Calculated properties

## La2ZnP4 (P-4m2)
r²SCAN results
colour CIELAB (L*): 63
colour CIELAB (a*): 2
colour CIELAB (b*): -5
colour CIELAB (C*): 5

## Cs₂KMnF₆ (I4/mmm)
r²SCAN+U results
rms displacement along one axis at 298 K (Cs): 0.134 Å
rms displacement along one axis at 298 K (K): 0.111 Å
rms displacement along one axis at 298 K (Mn): 0.095 Å
rms displacement along one axis at 298 K (F): 0.150 Å

## AuBPAs (Pmm2)
r²SCAN results
volume: 16.4 Å³ per atom

## P63/mmc LaSeF(10-14) on Fd-3m Ge(100), fit 4
r²SCAN+rVV10 results
shortest distance across: 2.50 Å
interface dipole: -1.47 eV

## Cs₂Y₂PaS₆ (C2/m)
r²SCAN+rVV10 shifted to the HSE06 gap results
refractive index at 589 nm (perpendicular to the ab plane): 2.08
refractive index at 589 nm (along a): 2.46
refractive index at 589 nm (along b): 2.47

## cubic NaBr (100)/monoclinic Ag₂SiS₃ (001)
r²SCAN+rVV10 results
work of separation: 0.271 J/m²
shortest distance across: 2.84 Å
interface dipole: -0.411 eV

## HfZrZn (P63/mmc)
PBEsol results
energy of formation: -0.10 eV per atom

## Ta2Cu (I4/mmm)
r²SCAN results
energy of formation: 0.17 eV per atom

## Na₃Cd₂AsO₆ (C2/m)
r²SCAN with HSE06 band edges results
p type limit above valence band: 0.62 eV
n type limit below conduction band: -0.01 eV

## Hf₂RhZn (P4/mmm)
r²SCAN results
mean interband ε2 from 800 to 2500 nm: 33

## Ga4Sb3As (P-43m), (210) surface, ending in half a plane of SbAs over Ga, from the bulk band edges
HSE06 results
surface ionization energy: 4.85 eV

## Sc4C2S (Cmcm)
r²SCAN results
density: 3.61 g/cm³
energy above competing phases: 52 meV/atom
cohesive energy: 5.99 eV/atom
states at Fermi level: 0.36 per eV per atom

## Mg₂Ag₉Sn (P4/mmm)
r²SCAN results
permittivity at 633 nm (ε1): -16
permittivity at 633 nm (ε2): 7.1

## B1 HfC, at 300 kelvin
r²SCAN results
frequency below which heat is carried (50%): 139 cm-1
frequency below which heat is carried (90%): 189 cm-1

## BaTeCl6 (C2/m)
r²SCAN+rVV10 shifted to the HSE06 gap results
refractive index at 589 nm (at 34° from c): 2.36
refractive index at 589 nm (along b): 2.39
refractive index at 589 nm (at 48° from a): 2.55

## Sc5NiZn4 (P4/mmm)
r²SCAN results
shear modulus: 48.3 GPa
Young's modulus: 123 GPa
Poisson ratio: 0.27
density: 5.07 g/cm³
hydrostatic bulk modulus: 88.0 GPa
universal anisotropy index: 0.80

## Ba3Er2P4S16 (Pbcn), on the r2SCAN structure
an optimally tuned hybrid results
remark: 4f levels left out
calculated least direct gap: 4.27 eV

## Ti₂GaGe (P6₃/mmc)
LDA results
calculated band gap: 0.00 eV

## Li3AcSb2 (P-3m1)
N12-SX results
volume: 23.9 Å³ per atom

## HfZrMnIr (F4̄3m), 193Ir Mössbauer spectrum
r²SCAN results
isomer shift against Ir metal (Ir): 1.80 mm/s
quadrupole splitting (Ir): 0.00 mm/s

## Hf₂Cu₂Zn (P4/mbm)
r²SCAN results
absorption of a small sphere in water (400 to 700 nm): 16 μm²/μm³
absorption of a small sphere in water (700 to 1350 nm): 5.1 μm²/μm³

## vysotskite (PdS) (P4₂/m), palladium self-interstitial
r²SCAN with HSE06 band edges results
remark: further charges may be stable
zero phonon line (electron capture at charge +3): 0.55 eV
relaxation energy (electron capture at charge +3): 0.26 eV
emission peak if radiative (electron capture at charge +3): 0.29 eV
emission width at 300 K (electron capture at charge +3): 0.28 eV

## monoclinic Ga₂Se₃ (010) grown on cubic ZnSe (110)
r²SCAN+rVV10 with HSE06 band edges results
valence offset (film less substrate): -0.08 eV
conduction offset (film less substrate): -0.36 eV

## Ag₂CO₃ (P31c)
HSE06 results
calculated least direct gap: 2.25 eV
calculated band gap with spin-orbit coupling: 2.24 eV
observed: Ag2CO3 (monoclinic, P21/m): band gap = 2.5 eV

## YVO₃ (C2/c)
r²SCAN+U results
elastic constant (C46): -7.5 GPa

## Zr3Zn3C (Fd-3m)
r²SCAN results
highest phonon energy: 70 meV

## SrMgZn₂H₄F₄ (Cmmm)
HSE06 results
density: 3.649 g/cm³
mean distance to the nearest neighbour: 1.864 Å
lattice constant a: 5.692 Å
lattice constant b: 7.093 Å
lattice constant c: 7.275 Å
mean distance from F to its 2 nearest neighbours: 2.224 Å

## MoNi2Pd5 (Pbam)
r²SCAN results
absorption of a small sphere in water (400 to 700 nm): 9.9 μm²/μm³
absorption of a small sphere in water (700 to 1350 nm): 2.1 μm²/μm³

## half-Heusler HfPdSn (F-43m)
PBE results
energy of formation: -0.70 eV per atom

## C₈H₁₀CdK₂N₂ (C2/c)
r²SCAN+rVV10 results
gap slope with pressure: -170 meV/GPa
calculated gap slope with log volume: 1.83 eV
calculated least direct gap slope with log volume: 1.60 eV
hydrostatic bulk modulus: 10.7 GPa

## K2Na2NpS4 (C2/m)
r²SCAN+rVV10 shifted to the HSE06 gap results
onset of direct absorption at 1 per μm: 3.32 eV
calculated onset above band gap: 0.61 eV
onset of direct absorption at 10 per μm: 3.46 eV
direct absorption at 589 nm: 0.00 per μm
efficiency of an ideal solar cell 0.5 μm thick by direct absorption: 3.9 %

## Ag₆TeO₆ (R3̄), electron carriers
HSE06 + spin-orbit coupling results
highest power factor over relaxation time (300 K): 2.9 ×10¹⁰ W/(m K² s)
highest power factor over relaxation time (600 K): 8.1 ×10¹⁰ W/(m K² s)
highest power factor over relaxation time (900 K): 15 ×10¹⁰ W/(m K² s)